Calculated properties

Formula	Space group	Theory	Remark	Total magnetic moment [μB per formula unit]
HfZr3	P6/mmm	DFT (r2SCAN)	-	0.00
Al3Co4Ag	P3m1	DFT (r2SCAN)	another spin order may be lower	6.29
ZnIr2S5	P21/m	r2SCAN+rVV10	-	0.00
RbCO	I4/mmm	DFT (r2SCAN)	-	0.00
MgScCo2Ni2	Imm2	PBEsol+SOC	another spin order may be lower	2.43
Hf2ZrVO8	Pmm2	WC	another spin order may be lower	1.00
Er3Au4Al4	Immm	DFT (r2SCAN)	4f moments left out	0.00
Fe3Co2Pd	P-3m1	revTPSS	another spin order may be lower	12.71
Tl2Ti2O7	Fd-3m	DFT (r2SCAN)	-	0.00
MnAu2Sn3	R3m	DFT (r2SCAN)	-	4.37
W6Ge	Cmcm	DFT (r2SCAN)	-	0.00
Zr5AlPb2	I4/mcm	DFT (r2SCAN)	-	0.7
VCo2Sn	Fm-3m	DFT (LDA)	-	2.50
HfTi2WO8	Imm2	DFT (r2SCAN)	another spin order may be lower	2.00
VAu4	I4/m	DFT (r2SCAN)	not the ground state	2.21
Hf2TiCrN4	I-4m2	WC	another spin order may be lower	2.68
TiCoB3	Cmcm	DFT (r2SCAN)	-	0.00
calcite-type MnCO3	-	revPBE+D3	D3 may have made this false; in its own antiferromagnetic order	0.00
CoPt4CuAl2	P4/mmm	DFT (r2SCAN)	-	2.12
MoFe7As16	P2/m	DFT (r2SCAN)	the magnetic order is undecided	0.00
Fe3Co2Ni	P4/mmm	DFT (LDA)	-	11.71
Heusler Co2MnSb	-	DFT (r2SCAN)	-	6.0
hexagonal Li2O2	P63/mmc	DFT (r2SCAN)	-	0.00
LiCa3AlAs2S2	P2_1/c	r2SCAN+rVV10	-	0.00